Calculated properties

When KCe₂CuS₄ in Cmcm is calculated with DFT (r2SCAN), the volume of the conventional unit cell is 807.7 Å³ and the number of atoms in the cell is 32. We ran DFT-LDA on Ta₂VN₃ in P-62c and found that its volume of the conventional unit cell (12 atoms) is 124.6 Å³ and its volume per atom is 10.38 Å³. We ran DFT (PBEsol) on WVCN in P2/m and found that its volume of the conventional unit cell (8 atoms) is 74.44 Å³. When Ga₂Te₃ in Cc is calculated with r²SCAN+rVV10, the volume of the conventional unit cell (20 atoms) is 623.4 Å³ and the volume per atom is 31.17 Å³. We ran DFT (r2SCAN) on Ti3Nb2Ge3 in P21/m and found that its volume of the conventional unit cell is 258.2 Å³ and its number of atoms in the cell is 16. When Cd2Hg2ZnSe4S in Cm is calculated with DFT (PBEsol), the volume of the conventional unit cell (20 atoms) is 529.5 Å³. When Na₂Sr₂Hg in I4/mmm is calculated with DFT (PBEsol), the volume of the conventional unit cell is 366.7 Å³ and the number of atoms in the cell is 10. We ran r²SCAN+rVV10 on Zr3TlN in Pm-3m and found that its volume of the conventional unit cell (Z = 1) is 90.95 Å³. We ran MEAM (force field) on CoNi3 in Imm2 and found that its volume of the conventional unit cell is 87.97 Å³, its number of atoms in the cell is 8 and its volume per atom is 11.00 Å³. We ran DFT (PBE) on vacancy-ordered double perovskite Rb₂PtCl₆ and found that its volume of the conventional unit cell is 1056 Å³ and its number of atoms in the cell is 36. We ran PBE+D3(BJ) on BiSbSTe₂ in R3m and found that its volume of the conventional unit cell (hexagonal axes, Z = 3) is 443.0 Å³. When LaZnSiSb in P-3m1 is calculated with r²SCAN+rVV10, the volume of the conventional unit cell is 193.5 Å³, the number of formula units Z is 2 and the volume per atom is 24.19 Å³.